Compound	Space group	Method	Result
MoB3	C2/m	r2SCAN+rVV10	cell volume 135.7 Å³; number of atoms in the cell 16; volume per atom 8.479 Å³
Ga$_2$N$_7$Sc$_4$Y	Cm	SevenNet-0 (machine-learned potential)	cell volume (Z = 2) 323.4 Å³; volume per atom 11.55 Å³
FFrI	I4/mmm	r2SCAN+rVV10	unit cell volume (12 atoms) 418.0 Å³
Li$_3$Mn$_2$Zn$_3$	P4mm	GGA-PBE	volume of the conventional unit cell 121.6 Å³; number of atoms in the cell 8; volume per atom 15.19 Å³